Crystal & Space group & Method & Result \\
\hline
Ba$_{2}$VH$_{6}$ & Fm$\bar{3}$m, no. 225 & r2SCAN & unit-cell volume (Z = 4) 532.1 Å³ \\
SnGe3Si6 & I-4m2 & HISS & cell volume V 436.7 Å³; number of formula units Z 2; volume per atom 21.83 Å³ \\